* HfCuKTeSe2 in No. 11: r2SCAN+rVV10 centre of gravity of the occupied Te 5s states with respect to the Fermi energy -11.84 eV, Te 5p PDOS per atom integrated over occupied states 4.7, centre of gravity of the occupied Te 5p states with respect to the Fermi energy -3.29 eV, Se 4p PDOS per atom integrated over occupied states 4.8, centre of gravity of the occupied Se 4p states with respect to the Fermi energy -3.85 eV
* TaV2Se2S4 in P3m1: r2SCAN+rVV10 centre of gravity of the occupied S 3p states with respect to the Fermi energy -3.33 eV
* La6Sb3Te2Se in No. 12: r2SCAN+rVV10 centre of gravity of the occupied Se 4p states with respect to the Fermi energy -4.23 eV
* TlLu2C in No. 194: r2SCAN centre of gravity of the occupied Tl 6p states with respect to the Fermi energy -1.47 eV, C 2p PDOS per atom integrated over occupied states 3.4, centre of gravity of the occupied C 2p states with respect to the Fermi energy -1.78 eV
* Y6PtP2S3 in C2/m: r2SCAN centre of gravity of the occupied S 3p states with respect to the Fermi energy -4.95 eV
* Cr4InCoSe8 in No. 216: r2SCAN centre of gravity of the occupied Cr 3d states with respect to the Fermi energy -2.93 eV, Se 4p PDOS per atom integrated over occupied states 4.7, centre of gravity of the occupied Se 4p states with respect to the Fermi energy -3.85 eV
* SnHgCu2Te2S2 in No. 42: r2SCAN+rVV10 centre of gravity of the occupied S 3p states with respect to the Fermi energy -4.14 eV
* Pb6As2PI3 in C2/m: r2SCAN+rVV10 centre of gravity of the occupied As 4p states with respect to the Fermi energy -2.79 eV, P 3p PDOS per atom integrated over occupied states 3.8, centre of gravity of the occupied P 3p states with respect to the Fermi energy -2.96 eV, I 5p PDOS per atom integrated over occupied states 5.2, centre of gravity of the occupied I 5p states with respect to the Fermi energy -3.47 eV
* La6CP2Se3 in No. 12: r2SCAN+rVV10 centre of gravity of the occupied P 3p states with respect to the Fermi energy -2.49 eV, Se 4p PDOS per atom integrated over occupied states 4.5, centre of gravity of the occupied Se 4p states with respect to the Fermi energy -3.87 eV
* ScLa3Se4 in No. 65: r2SCAN+rVV10 centre of gravity of the occupied Se 4p states with respect to the Fermi energy -4.58 eV
* V2NpK3S6 in No. 12: r2SCAN centre of gravity of the occupied V 3d states with respect to the Fermi energy -1.53 eV, S 3p PDOS per atom integrated over occupied states 4.8, centre of gravity of the occupied S 3p states with respect to the Fermi energy -3.05 eV
* Bi5InSr2 in No. 139: r2SCAN+rVV10 centre of gravity of the occupied Bi 6p states with respect to the Fermi energy -2.48 eV
* La2Mn2C3 in C2/m: r2SCAN centre of gravity of the occupied C 2p states with respect to the Fermi energy -3.37 eV
* Sb5Se5S2 in C2/m: r2SCAN+rVV10 centre of gravity of the occupied S 3p states with respect to the Fermi energy -4.23 eV
* TiHfBa2Se6 in No. 166: r2SCAN+rVV10 centre of gravity of the occupied Se 4p states with respect to the Fermi energy -2.59 eV
* SnTi4C3 in No. 194: r2SCAN centre of gravity of the occupied C 2p states with respect to the Fermi energy -3.48 eV
* ScPdBaSe3 in No. 62: r2SCAN+rVV10 centre of gravity of the occupied Se 4p states with respect to the Fermi energy -2.88 eV
* Zr3HfC2S2 in No. 156: r2SCAN centre of gravity of the occupied S 3p states with respect to the Fermi energy -5.32 eV
* Ce2RbBr8 in No. 2: r2SCAN+U centre of gravity of the occupied Br 4p states with respect to the Fermi energy -1.78 eV
* Y8Ge3PSe4 in R-3m: r2SCAN centre of gravity of the occupied P 3p states with respect to the Fermi energy -3.05 eV, Se 4p PDOS per atom integrated over occupied states 4.7, centre of gravity of the occupied Se 4p states with respect to the Fermi energy -4.39 eV
* PuCdSb2 in P4/nmm: r2SCAN+rVV10 centre of gravity of the occupied Sb 5s states with respect to the Fermi energy -9.66 eV, Sb 5p PDOS per atom integrated over occupied states 3.4, centre of gravity of the occupied Sb 5p states with respect to the Fermi energy -3.17 eV
* Bi3Sn3Ca2 in No. 189: r2SCAN+rVV10 centre of gravity of the occupied Bi 6p states with respect to the Fermi energy -2.18 eV
* CsAgCmSe3 in No. 63: r2SCAN+rVV10 occupied Cm 5f band center relative to the Fermi level -2.55 eV, Se 4p PDOS per atom integrated over occupied states 4.7, centre of gravity of the occupied Se 4p states with respect to the Fermi energy -1.79 eV
* BiLa4PTe2 in No. 10: r2SCAN+rVV10 centre of gravity of the occupied Te 5p states with respect to the Fermi energy -3.65 eV
* Bi5MnPr3 in No. 193: r2SCAN+rVV10 centre of gravity of the occupied Bi 6p states with respect to the Fermi energy -2.40 eV
* Y7Sn3C2 in I4/mmm: r2SCAN centre of gravity of the occupied C 2p states with respect to the Fermi energy -2.53 eV
* UPdAs2 in P4/nmm: r2SCAN centre of gravity of the occupied As 4s states with respect to the Fermi energy -10.93 eV, As 4p PDOS per atom integrated over occupied states 3.3, centre of gravity of the occupied As 4p states with respect to the Fermi energy -3.20 eV
* MnCuP2Se6 in No. 5: r2SCAN+rVV10 centre of gravity of the occupied Se 4p states with respect to the Fermi energy -3.29 eV
* Y6GeSe2S3 in No. 12: r2SCAN centre of gravity of the occupied Se 4p states with respect to the Fermi energy -4.92 eV, S 3p PDOS per atom integrated over occupied states 4.7, centre of gravity of the occupied S 3p states with respect to the Fermi energy -5.48 eV
* U2LiK3S6 in No. 12: r2SCAN+rVV10 centre of gravity of the occupied S 3p states with respect to the Fermi energy -3.12 eV
* SnY2As in No. 63: r2SCAN+rVV10 centre of gravity of the occupied As 4s states with respect to the Fermi energy -10.65 eV, As 4p PDOS per atom integrated over occupied states 4.0, centre of gravity of the occupied As 4p states with respect to the Fermi energy -2.59 eV
* La4CS3 in P2/c: r2SCAN centre of gravity of the occupied S 3p states with respect to the Fermi energy -4.34 eV